orthorhombic SSeSi [Cmmm]; rev-vdW-DF2; cell volume V (12 atoms): 295.6 Å³
GaAlCl4 [I-42m]; r2SCAN+D4; volume of the unit cell (12 atoms): 338.3 Å³
tetragonal N4NbTi3 [I4/mmm]; GFN1-xTB (tight binding); volume of the unit cell: 136.5 Å³; number of formula units Z: 2
RbSm2CuSe4 [Cmcm]; r²SCAN; unit cell volume (Z = 4): 878.1 Å³
NaNiO2 [P63/mmc]; GGA-PBE; cell volume (Z = 2): 97.03 Å³
orthorhombic Fe3Li4MoP4 [Amm2]; GGA-PBE; cell volume V: 338.5 Å³; number of formula units Z: 2; volume per atom: 14.11 Å³
tetragonal AsClCu2 [P4mm]; LDA; conventional cell volume (Z = 1): 70.38 Å³
moganite (O2Si); r²SCAN; unit cell volume (Z = 12): 455.4 Å³